Task: estimate the DFT (r2SCAN) result for Ni2AuInSb (No. 156).
Answer: cell length a 4.246 Å and cell length c 5.440 Å